InPd2Tm (space group Fm-3m, No. 225) / r²SCAN / average QTAIM atomic volume of Tm: 14.2 Å³ / average QTAIM atomic volume of Pd: 20.9 Å³ / average QTAIM atomic volume of In: 18.6 Å³
Mo3TaTi2 (space group Cmmm, No. 65) / r²SCAN / average QTAIM atomic volume of Ti: 10.4 Å³ / average QTAIM atomic volume of Ta: 16.0 Å³ / average QTAIM atomic volume of Mo: 19.8 Å³